DD-RSH-CAM with spin-orbit coupling gives Be2Ge2As3P (C2) a calculated energy by which the lowest direct gap exceeds the band gap with the DD-RSH-CAM functional of 0.34 eV.

DD-RSH-CAM with spin-orbit coupling gives Hf3Pb4TeO13 (R3m) a calculated energy by which the lowest direct gap exceeds the band gap with the DD-RSH-CAM functional of 0.89 eV.

DD-RSH-CAM with spin-orbit coupling gives VTlO3 (Pbcm) a calculated energy by which the lowest direct gap exceeds the band gap with the DD-RSH-CAM functional of 0.08 eV.

DD-RSH-CAM with spin-orbit coupling gives MoLaN3 (Pna21) a calculated energy by which the lowest direct gap exceeds the band gap with the DD-RSH-CAM functional of 0.00 eV.

DD-RSH-CAM with spin-orbit coupling gives Cd4CaO5 (P-6m2) a calculated energy by which the lowest direct gap exceeds the band gap with the DD-RSH-CAM functional of 0.45 eV.

DD-RSH-CAM with spin-orbit coupling gives Cs2Pd3Te4 (Fmmm) a calculated energy by which the lowest direct gap exceeds the band gap with the DD-RSH-CAM functional of 0.24 eV.

DD-RSH-CAM gives LaTmSc2O6 (Pmc21) (remark: 4f levels left out) a calculated energy by which the lowest direct gap exceeds the band gap with the DD-RSH-CAM functional of 0.00 eV.

DD-RSH-CAM with spin-orbit coupling predicts that ordered Cs2Te1.5S1.5 (P21/m) has a calculated energy by which the lowest direct gap exceeds the band gap with the DD-RSH-CAM functional of 0.03 eV.